r2SCAN+rVV10 gives BaB2Se4 (space group Cc) an E_f of -0.87 eV atom⁻¹.